DFT results

Pa2Os2In (P4/mbm)
functional: r2SCAN meta-GGA
lightness in the CIE L*a*b* color space: 82
CIELAB red-green coordinate a*: 3
CIELAB b*: 0.00
C*: 3

CaZnGa6 (P4/mmm)
functional: r2SCAN meta-GGA
lightness in the CIE L*a*b* color space: 85
CIELAB red-green coordinate a*: -1
CIELAB b*: 2
C*: 2

CrMnAlC (P-3m1)
functional: r2SCAN meta-GGA
lightness in the CIE L*a*b* color space: 75
CIELAB red-green coordinate a*: -1
CIELAB b*: 3
C*: 4

Mg5Au4Zn (P4/mmm)
functional: r2SCAN meta-GGA
lightness in the CIE L*a*b* color space: 95
CIELAB red-green coordinate a*: 0.00
CIELAB b*: 1
C*: 1

BaNiGe3 (I4mm)
functional: r2SCAN meta-GGA
lightness in the CIE L*a*b* color space: 78
CIELAB red-green coordinate a*: -1
CIELAB b*: 3
C*: 3

SrHgSn (P63mc)
functional: r2SCAN meta-GGA
lightness in the CIE L*a*b* color space: 85
CIELAB red-green coordinate a*: -2
CIELAB b*: 5
C*: 6

ZrPd2Pt (Cmcm)
functional: r2SCAN meta-GGA
lightness in the CIE L*a*b* color space: 81
CIELAB red-green coordinate a*: -5
CIELAB b*: 1
C*: 5

Nd12Re5C15 (P-62m)
functional: r2SCAN meta-GGA
lightness in the CIE L*a*b* color space: 71
CIELAB red-green coordinate a*: 0.00
CIELAB b*: 0.00
C*: 0.00

Hf2InN (R3m)
functional: r2SCAN meta-GGA
lightness in the CIE L*a*b* color space: 76
CIELAB red-green coordinate a*: 0.00
CIELAB b*: 0.00
C*: 1

La2W2C3 (C2/m)
functional: r2SCAN meta-GGA
lightness in the CIE L*a*b* color space: 72
CIELAB red-green coordinate a*: 4
CIELAB b*: 3
C*: 5

Cs2Lu2Sb2S (I4/mmm)
functional: r2SCAN+rVV10
lightness in the CIE L*a*b* color space: 61
CIELAB red-green coordinate a*: 2
CIELAB b*: -4
C*: 5

Ga2GePo (I-42d)
functional: r2SCAN+rVV10
lightness in the CIE L*a*b* color space: 71
CIELAB red-green coordinate a*: 3
CIELAB b*: 2
C*: 3